Compound & Space group & Method & Result \\
\hline
rhombohedral Sn$_3$S & R$\bar{3}$c, rhombohedral & DFT (r2SCAN) & unit cell volume (hexagonal axes) 626.5 Å³; number of atoms in the cell 24 \\
monoclinic C$_{16}$H$_{18}$ & C2/c, monoclinic & r2SCAN+rVV10 & unit cell volume 1134 Å³; number of atoms in the cell 136; volume per atom 8.340 Å³ \\
Ge6SSe2Te3 & C2/m & DFT (r2SCAN) & unit cell volume 572.7 Å³; number of formula units Z 2 \\
monoclinic PbMgCd$_2$Zn$_2$Se$_6$ & Cm, monoclinic & hybrid DFT (HSE06) & unit cell volume 649.3 Å³; number of formula units Z 2 \\